Calculated properties

Calculations on CrAg in P4/nmm with r2SCAN yield a unit cell volume of 610.8 Å³, a number of atoms in the cell of 40 and a volume per atom of 15.27 Å³.

Calculations on Ta$_{3}$SnO$_{6}$ in P6$_{3}$/mcm with MACE-MPA-0 (machine-learned potential) yield a cell volume (20 atoms) of 289.1 Å³ and a volume per atom of 14.46 Å³.

Calculations on rock-salt CdTe in Fm-3m with PET-OMat-S (machine-learned potential) yield a volume of the conventional unit cell (8 atoms) of 230.9 Å³.

With r2SCAN, we obtain for Ti6GaSb in Amm2 a unit cell volume of 273.4 Å³ and a number of atoms in the cell of 16.

With r2SCAN, we obtain for cubic rubidium hexafluorogermanate in Fm-3m a unit-cell volume of 615.6 Å³, a number of atoms in the cell of 36 and a volume per atom of 17.10 Å³.

With SevenNet-l3i5 (machine-learned potential), we obtain for Ba$_{2}$PtO$_{4}$ in Cmmm a volume of the conventional unit cell (14 atoms) of 283.2 Å³.

With PET-OMAD-S (machine-learned potential), we obtain for rutile NbO2 in P42/mnm a unit cell volume of 69.97 Å³, a number of formula units Z of 2 and a volume per atom of 11.66 Å³.

With PBEsol, we obtain for Hf$_{3}$VN$_{4}$ in Pmmm a cell volume of 86.63 Å³, a number of atoms in the cell of 8 and a volume per atom of 10.83 Å³.